Computed values

copper cadmium scandium telluride CuCd₂ScTe₄ [#40]
functional: HSE06 hybrid DFT
energy relative to the I-42m order: 7.578 meV/atom